DFT results

[r2SCAN] trigonal Mn2Co3Sn [P-3m1] (remark: another spin order may be lower): total magnetic moment = 9.27 μB/formula unit
[r²SCAN+rVV10] tetragonal InNbO3 [P4mm]: total magnetic moment = 0.00 μB/formula unit